crystal  symmetry  system  theory  remark  result
α-AgSbS2  C2/c  (101) surface, ending in half a plane of Ag over S, from the bulk band edges  HSE06  -  surface EA 3.35 eV
B4P3Sb  P3m1  -  GFN1-xTB (tight binding)  -  lowest zone-centre optic mode frequency (negative when imaginary) 88.86 1/cm
SrMg2Bi2  P-3m1, No. 164  (10-10) face, a half layer of Sr termination above MgBi, from the bulk band edges  HSE06  -  surface IP 3.18 eV
gamma-Ge3N4  -  -  r2SCAN  -  electron polaron coupling constant α 0.691; polaron binding energy for electrons 67 meV; electron polaron mass 0.48 m₀; mean LO phonon frequency ωLO 96 meV
Sr3Ni6As4P2  Immm, No. 71  -  r2SCAN  -  ρλ product along the least favorable axis 36.5 ×10⁻¹⁶ Ω m²
MgZr4N5  C2/m  -  r2SCAN  -  bulk modulus K 238 GPa
Ge4Te3Se  P2/c  (010) surface  the study of adsorption in HSE06 (starting from r2SCAN+rVV10's structures)  -  DFT-HSE06 adsorption energy of atomic oxygen 1.58 eV
BiGaSeO6  P-31c, No. 163  -  r2SCAN  -  Ga quadrupolar coupling magnitude 12.3 MHz; maximum gallium nuclear quadrupole resonance (NQR) frequency 6.17 MHz; Vzz(Se) 1.20 ×10²¹ V/m²; electric field gradient asymmetry η at the selenium nucleus 0.00; Vzz(O) 14.2 ×10²¹ V/m²; electric field gradient asymmetry η at the oxygen nucleus 0.65
YMnCoGe2  I-4m2, No. 119  -  r2SCAN  -  Vzz(Y) -1.61 ×10²¹ V/m²; electric field gradient asymmetry η at the yttrium nucleus 0.00; Vzz(Mn) -0.59 ×10²¹ V/m²; electric field gradient asymmetry η at the manganese nucleus 0.00; Mn quadrupolar coupling magnitude 4.72 MHz; maximum manganese nuclear quadrupole resonance (NQR) frequency 1.41 MHz
Ba2Sb2O5  P21/c  -  PBEsol  doubtful  hole effective mass mh* harmonically averaged over directions 1.542 m₀
ilmenite-type SnTiO3  R-3, No. 148  nanosheet, 2 layers  rVV10  -  surface IP 4.89 eV
AlIn3S8  Cm  -  LDA  doubtful: it includes the strain energy of another functional's geometry  E_form -0.65 eV/atom
YHfCo4  F-43m, No. 216  -  r2SCAN + spin-orbit coupling  -  local orbital moment on Y for spin quantisation along the a axis -0.010 μ_B; local orbital moment on Hf for spin quantisation along the a axis -0.028 μ_B; local orbital moment on Co for spin quantisation along the a axis 0.077 μ_B
C20H14ClN  P-1, No. 2  -  r2SCAN+rVV10  -  V/N 10.0 A^3/atom
BiGeSbO6  P312, No. 149  -  r2SCAN  -  largest phonon frequency in the Brillouin zone 709 1/cm; maximum ωLO(Γ) 709 1/cm; mean phonon frequency 372 1/cm; Debye temperature from the mean phonon frequency 714 K; max. phononic bandgap width 0 1/cm; zero-point energy correction 69.2 meV per atom
K5AgO  C2/c, No. 15  -  HSE06  -  calculated energy band gap 0.00 eV